r2SCAN meta-GGA run on hexagonal ScTiSnC in P63mc finished: conventional cell volume = 130.9 Å³, number of atoms in the cell = 8
DFT (PBEsol) run on monoclinic RuCo6Ni in Pm finished: conventional cell volume = 86.48 Å³, number of formula units Z = 1
HSEsol run on monoclinic PbMg8Cd7Se8S8 in Cm finished: conventional cell volume = 1636 Å³, number of formula units Z = 2, volume per atom = 25.57 Å³
BEEF-vdW run on tetragonal dimanganese boride finished: conventional cell volume = 108.4 Å³, number of formula units Z = 4, volume per atom = 9.030 Å³
r2SCAN meta-GGA run on hexagonal Ti3Nb2Si3C in P63/mcm finished: conventional cell volume (18 atoms) = 257.0 Å³
r2SCAN meta-GGA run on hexagonal Ca2AgAuP2 in P-6m2 finished: conventional cell volume = 124.9 Å³, number of formula units Z = 1, volume per atom = 20.82 Å³
r2SCAN meta-GGA run on hexagonal InHf3N5 in P63/mmc finished: conventional cell volume = 252.0 Å³, number of formula units Z = 2
r2SCAN meta-GGA run on monoclinic Ra2GeO4 in C2/m finished: conventional cell volume (Z = 4) = 515.2 Å³
r2SCAN meta-GGA run on VSb2 in I4/mcm finished: conventional cell volume = 246.7 Å³, number of formula units Z = 4
r2SCAN meta-GGA run on hexagonal DyAuSi in P-6m2 finished: conventional cell volume (3 atoms) = 61.68 Å³, volume per atom = 20.56 Å³
SevenNet-0 (machine-learned potential) run on monoclinic BaSrMgGa2As4 in Cm finished: conventional cell volume (Z = 2) = 459.3 Å³, volume per atom = 25.51 Å³
DFT (PBEsol) run on orthorhombic SrCaPd2Ag2 in Imm2 finished: conventional cell volume = 243.5 Å³, number of formula units Z = 2, volume per atom = 20.29 Å³
GAM run on Y3Ru2Ga in P4/mmm finished: conventional cell volume = 127.1 Å³, number of formula units Z = 1
r2SCAN meta-GGA run on rhombohedral Sc3IrZn8 in R3m finished: conventional cell volume (hexagonal axes, Z = 3) = 555.8 Å³
PET-MAD-S 1.6 (machine-learned potential) run on orthorhombic Sc2InN3 in Immm finished: conventional cell volume (Z = 2) = 141.2 Å³, volume per atom = 11.77 Å³
EAM (force field) run on rhombohedral FeCo2Ni4 in R-3m finished: conventional cell volume (hexagonal axes) = 232.3 Å³, number of formula units Z = 3